{"formula": "ThMn12-type Fe12Zr", "xc": "DFT-r2SCAN", "volume [Å³/atom]": 12.8}
{"formula": "SnInTi6", "sg": "Pmm2, No. 25", "xc": "DFT-PBEsol", "volume [Å³/atom]": 17.4}
{"formula": "Hf2PdSi2", "sg": "C2/m", "xc": "DFT-HSE06", "volume [Å³/atom]": 16.6}
{"formula": "CoTa5Si2", "sg": "P-4m2, No. 115", "xc": "MS0", "volume [Å³/atom]": 15.3}
{"formula": "Hg5ThRa4", "sg": "P4/mmm, No. 123", "xc": "DFT-r2SCAN", "volume [Å³/atom]": 36.1}
{"formula": "GaMnSi", "sg": "I4/mmm, No. 139", "xc": "DFT-PBEsol", "volume [Å³/atom]": 13.2}
{"formula": "ordered ZnS0.4Se0.4Te0.2", "sg": "R3m, No. 160", "case": "+1.5% biaxial strain in the (10-10) plane", "xc": "DFT-PBEsol", "volume [Å³/atom]": 22.5}
{"formula": "AlCo2Sc", "sg": "Fm-3m, No. 225", "xc": "DFT-r2SCAN", "volume [Å³/atom]": 13.2}